Simulation summary

- As_Si at the Ti₃SiC₂(0001)/4H-SiC(0001) interface, 3.05×10¹⁴ cm⁻²: r2SCAN (remark: a lone dopant may differ; an idealized interface; this method failed its lab check on Si and Ge) energy relative to the main interface site (in place of Si, in the interior of 4H-SiC) 1.93 eV, energy relative to the main interface site (in place of Si, in the fifth atomic layer of 4H-SiC) 1.68 eV, energy relative to the main interface site (in place of Si, in the third atomic layer of 4H-SiC) 1.34 eV, energy relative to the main interface site (in place of Si, in the first atomic layer of 4H-SiC) 0.00 eV, energy relative to the main interface site (in place of Si, in the interior of Ti3SiC2) -2.10 eV
- RuCo₂PtAl₄ intermetallic [C2/m, no. 12]: r2SCAN lattice constant a 5.795 Å, lattice constant b 11.53 Å, lattice constant c 2.996 Å
- face-centered cubic Au(111)/hexagonal AlN(101̄0) interface: r²SCAN+rVV10 (remark: this method failed a lab check: work of separation) work of separation 1.86 J/m²
- bismuth zinc zirconium oxide Bi₂ZnZrO₆ [R3, no. 146], substitutional Al impurity at the Zn site: r²SCAN with HSE06 band edges zero phonon line (hole capture at charge 0) 3.32 eV, relaxation energy (hole capture at charge 0) 1.55 eV, mean phonon energy (hole capture at charge 0) 30 meV, lower bound on the Huang Rhys factor (hole capture at charge 0) 51.5, classical barrier to nonradiative capture (hole capture at charge 0) 0.51 eV, emission peak if radiative (hole capture at charge 0) 1.77 eV
- CuSbAsO₆ [C2/c, no. 15]: r2SCAN distance to the next valence band of its spin 0.30 eV
- potassium sodium strontium bromide KNaSrBr₄ [Imma, no. 74]: r²SCAN+rVV10 quadrupole coupling size (Na) 1.55 MHz, highest NQR line (Na) 0.852 MHz, field gradient Vzz (Sr) 4.64 ×10²¹ V/m², field gradient's asymmetry (Sr) 0.46, quadrupole coupling size (Sr) 34.2 MHz, highest NQR line (Sr) 5.60 MHz
- trigonal AlPO₄(0001)/trigonal HfS₂(0001) interface: r²SCAN+rVV10 work of separation 0.34 J/m², shortest distance across 2.56 Å, interface dipole 1.08 eV
- Pd₃AgAu₃ intermetallic [P6₃/m, no. 176]: r2SCAN resistivity times mean free path along worst axis 15.8 ×10⁻¹⁶ Ω m²
- TaVNi₆ intermetallic [Cmmm, no. 65], +3% axial strain in the [100] direction: LDA (VWN) computed band gap 0.00 eV
- CH₃OSCl [P2₁/c, no. 14]: r²SCAN+rVV10 electrons per atom (filled shells, S 3p) 2.5, band centre from the valence band top (filled shells, S 3p) -5.06 eV, electrons per atom (filled shells, Cl 3p) 5.3, band centre from the valence band top (filled shells, Cl 3p) -2.43 eV
- ytterbium osmium phosphide YbOs₂P₂ [I4/mmm, no. 139]: r2SCAN plasma frequency 3.85 eV, rms Fermi velocity 4.42 ×10⁵ m/s, resistivity times mean free path 15.1 ×10⁻¹⁶ Ω m², lowest plasma frequency 3.37 eV, highest plasma frequency 4.66 eV, resistivity times mean free path along best axis 10.3 ×10⁻¹⁶ Ω m²
- Cu2CoGeSe4 [Pmn21]: r²SCAN shifted to the HSE06 gap computed onset above band gap 0.15 eV, onset of direct absorption at 10 per μm 1.61 eV, direct absorption at 589 nm 25 per μm, efficiency of an ideal solar cell 0.5 μm thick by direct absorption 29.2 %
- yttrium copper germanide Y₃CuGe₂ [Pnma, no. 62]: r2SCAN electrons per atom (filled shells, Y 4d) 2.0, band centre from the Fermi level (filled shells, Y 4d) -1.92 eV, electrons per atom (filled shells, Cu 3d) 9.7, band centre from the Fermi level (filled shells, Cu 3d) -3.53 eV, electrons per atom (filled shells, Ge 4s) 1.4, band centre from the Fermi level (filled shells, Ge 4s) -8.60 eV
- Pb₂MgS₂Se [I4/mmm, no. 139], under an applied pressure of 2 GPa: PBEsol lowest optical phonon at the zone centre (negative if imaginary) 37.19 cm⁻¹, mean lattice thermal conductivity at 300 K 2.867 W/(m K), lattice thermal conductivity across the c axis at 300 K 3.314 W/(m K), mean lattice thermal conductivity at 300 K with a single isotope of each element 2.875 W/(m K)
- SiO₂(110) [I4̄2d]/scheelite-type SrZnF₄(101) interface: r²SCAN+rVV10 shortest distance across 1.60 Å
- tantalum iron phosphide TaFeP [Pnma, no. 62], (210)-oriented surface, P-terminated, with Ta beneath: r2SCAN surface energy 2.41 J/m2
- Sc3MgO [Cm]: r2SCAN mean Bader basin volume (Sc) 22.4 Å³, mean Bader basin volume (Mg) 18.5 Å³, mean Bader basin volume (O) 13.4 Å³
- ordered PbS₀.₅Se₀.₅ [P4/nmm, no. 129], (100)-oriented surface, 13.0-Å-thick slab: PBEsol surface energy 0.37 J/m2
- FeS₂O₆ [P1̄, no. 2]: r²SCAN+U energy above hull 71 meV/atom, density 2.76 g/cm³
- ordered Na₁.₅Li₁.₅Sb [P4̄m2, no. 115], H at an interstitial site: the study of a defect (r²SCAN+rVV10, against HSE06's band edges) defect's formation energy in mid-gap, under the growth that favours it 1.72 eV
- monoclinic HfO₂ [P2₁/c, no. 14], substitutional Ba impurity at the Hf site paired with a substitutional Nb impurity at the Hf site: r2SCAN (remark: the host may rearrange around Ba_Hf–Nb_Hf(+2); a lower state of Ba_Hf–Nb_Hf(+2) may be missing; the host may rearrange around Ba_Hf–Nb_Hf(+1)) transition level above valence band (+2/+1) -0.09 eV
- Hf₂VAl₃ intermetallic [P6₃/mmc, no. 194]: r2SCAN magnetisation 0.23 T, spin polarisation at Fermi level 56 %
- lithium strontium chromium selenide Li₂SrCr₂Se₅ [P1, no. 1]: r2SCAN computed least direct gap 0.94 eV
- calcium silver fluoride Ca₂AgF₆ [P1̄, no. 2], T/K = 300: r2SCAN frequency below which heat is carried in 100 nm grains (50%) 72 cm-1, frequency below which heat is carried in 100 nm grains (90%) 259 cm-1
- BaCdPt₂Al intermetallic [I4̄m2, no. 119]: HSE06 lowest optical phonon at the zone centre (negative if imaginary) 62.17 cm⁻¹
- cesium iron chloride CsFeCl₄ [Pnma, no. 62], neutral Li at an interstitial site, 24-atom simulation cell: r²SCAN+rVV10 net spin moment of the cell 19 μB, largest spin moment on one atom 3.883 μB
- ordered Hf₁.₅Zr₀.₅N [C2/m, no. 12]: r2SCAN shear modulus 99 GPa, Young's modulus 251 GPa
- Fe₅Ni₂Ir intermetallic [I4/mmm, no. 139]: r2SCAN electrons per atom (filled shells, Fe 3d) 6.6, band centre from the Fermi level (filled shells, Fe 3d) -3.25 eV, electrons per atom (filled shells, Ni 3d) 8.8, band centre from the Fermi level (filled shells, Ni 3d) -2.63 eV, electrons per atom (filled shells, Ir 5d) 8.2, band centre from the Fermi level (filled shells, Ir 5d) -3.74 eV
- hafnium palladium gallium antimonide Hf₂Pd₂GaSb [I4̄2d, no. 122]: r2SCAN isochoric specific heat at 298 K 0.188 J/(g K)
- CuAsF₇ [Imma, no. 74]: r2SCAN (remark: without LO-TO splitting) highest zone-center phonon 767 cm-1
- indium aluminum ruthenium oxide InAlRuO₆ [P3̄1c, no. 163]: r2SCAN rms displacement at 298 K (O, c) 0.076 Å, rms displacement at 298 K (O, perpendicular to c) 0.071 Å
- Nb2WCr [P4/mmm]: r2SCAN mean Bader charge (Nb) 0.54 e, mean Bader charge (W) -0.93 e, mean Bader charge (Cr) -0.15 e